Simulation summary

At the hybrid DFT (HSE06) level, KSeO$_2$F (P2$_1$/m) (uniaxial [100] strain of +0.8%) shows a maximum distance from Se to its first-shell neighbors of 1.633 Å and an avg. transverse strain ε$_T$ of -0.215 %.